{"compound": "RbCoTiSe3", "space_group": "P21/m", "method": "DFT-r2SCAN", "electron density-of-states effective mass [m0]": 2.0, "Nc at 300 K [cm⁻³]": 6.9e+19, "CB1–CB2 separation within the CBM spin channel [eV]": 0.06, "effective mass of holes [m0]": 2.4, "density of states effective mass of holes [m0]": 5.6, "NV (300 K) [cm⁻³]": 3.3e+20}